## CdCN2 [I-42d]
PET-OMat-S (machine-learned potential) results
conventional cell volume: 558.6 Å³
number of formula units Z: 8

## Pd2Ag3LiH4 [Amm2]
r2SCAN meta-GGA results
unit cell volume: 224.1 Å³
number of formula units Z: 2

## chalcopyrite MgSiN2 [I-42d]
DFT (PBE) results
conventional cell volume (Z = 4): 174.9 Å³

## Al2GaEu3Si3 [P63/mmc]
PBE+U results
unit cell volume (18 atoms): 426.1 Å³

## L10 PtPd
EAM (force field) results
unit cell volume (Z = 1): 29.49 Å³

## rocksalt thorium mononitride
DFT-LDA results
unit cell volume (Z = 4): 133.2 Å³

## MoZr7O16 [P1]
r2SCAN meta-GGA results
cell volume (Z = 1): 270.2 Å³
volume per atom: 11.26 Å³

## UW2Se6 [Cm]
HSE06+D3 results
cell volume: 378.4 Å³
number of atoms in the cell: 18

## TlGaPBi [Cc]
r2SCAN+D3(BJ) results
cell volume V (16 atoms): 459.1 Å³

## Ni3LiO4 [I41]
r2SCAN+U results
cell volume (64 atoms): 563.8 Å³

## Zn2Ni4La [I4/mmm]
DFT-LDA results
unit cell volume: 187.8 Å³
number of atoms in the cell: 14

## AlMn3Li2O8 [C2/m]
r2SCAN+U results
volume of the conventional unit cell: 271.6 Å³
number of atoms in the cell: 28
volume per atom: 9.700 Å³